Formula & Symmetry & Functional & Result \\
\hline
intermetallic Hf4PdIn & P2/m, No. 10 & PBEsol & unit cell volume 121.0 Å³; number of formula units Z 1 \\
TaZrCSi & R3m, No. 160 & PET-MAD-S 1.6 (machine-learned potential) & unit cell volume (hexagonal axes, 12 atoms) 179.4 Å³; volume per atom 14.95 Å³ \\
strontium bismuth tantalum oxide Sr2BiTaO6 & R-3, No. 148 & r2SCAN+D3(BJ)-ATM & volume of the conventional unit cell (hexagonal axes) 441.3 Å³; number of formula units Z 3; volume per atom 14.71 Å³ \\
TiVGe2Si2 & F222, No. 22 & PET-OMat-S (machine-learned potential) & unit cell volume (24 atoms) 347.0 Å³; volume per atom 14.46 Å³ \\